Crystal & Theory & Phonon-limited TCR at 300 K (r2SCAN, including any SOC correction) [% per K] \\
\hline
antiperovskite La$_{3}$PbC & Ziman's formula (on r2SCAN's electron-phonon coupling, with PBEsol's spin-orbit correction) & 0.363 \\